First-principles data

Within LDA, B6P [R-3m] is found to have a unit cell volume (hexagonal axes) of 355.5 Å³ and a number of atoms in the cell of 42.
Within r²SCAN+SOC, Hg2GeSnBi4 [I-4] is found to have a unit cell volume (16 atoms) of 595.2 Å³.
Within sX-LDA, SrAl2C2 [P-3m1, no. 164] is found to have a unit cell volume of 67.97 Å³, a number of atoms in the cell of 5 and a volume per atom of 13.59 Å³.
Within r²SCAN, CaMgCo2Si2 [P-3m1, no. 164] is found to have a unit cell volume (Z = 1) of 96.52 Å³.